DFT results

Rb3BaPu2O9 [Cm] by r2SCAN+U => electrons per atom (filled shells, Rb 4p) 5.9, band centre from the valence band top (filled shells, Rb 4p) -9.84 eV, electrons per atom (filled shells, Ba 5p) 5.9, band centre from the valence band top (filled shells, Ba 5p) -10.85 eV, electrons per atom (filled shells, Pu 6d) 1.7, band centre from the valence band top (filled shells, Pu 6d) -3.60 eV